According to DFT-r2SCAN, orthorhombic CoHf₃ in Imm2 has a first-neighbor distance r(Hf–Co) of 2.53 Å.
At the DFT-r2SCAN level, monoclinic V₅ZrP₃ in P2₁/m shows a first-neighbor distance r(V–P) of 2.36 Å and a first-neighbor distance r(Zr–P) of 2.73 Å.
At the DFT-r2SCAN level, tetragonal AuCu₅Pd₄ in P4/mmm shows a first-neighbor distance r(Pd–Cu) of 2.58 Å and a first-neighbor distance r(Cu–Au) of 2.65 Å.
According to DFT-r2SCAN, hexagonal Fe₅Th in P6/mmm has a smallest iron–iron separation d_min of 2.51 Å and a first-neighbor distance r(Th–Fe) of 2.94 Å.
At the DFT-r2SCAN level, tetragonal AuRhTa₂ in P4/mmm shows a first-neighbor distance r(Ta–Rh) of 2.77 Å and a smallest gold–gold separation d_min of 2.84 Å.
According to DFT-r2SCAN, orthorhombic dicalcium stannate in Pccn has a first-neighbor distance r(Sn–O) of 2.03 Å and a first-neighbor distance r(Ca–O) of 2.22 Å.
At the DFT-r2SCAN level, hexagonal Sn₆SiO₈ in P6₃mc shows a first-neighbor distance r(Si–O) of 1.65 Å and a first-neighbor distance r(Sn–O) of 2.06 Å.
At the DFT-r2SCAN level, orthorhombic AuCe₄N₄Br₃ in Amm2 shows a first-neighbor distance r(Ce–N) of 2.26 Å, a first-neighbor distance r(Ce–Br) of 3.23 Å and a first-neighbor distance r(Ce–Au) of 3.25 Å.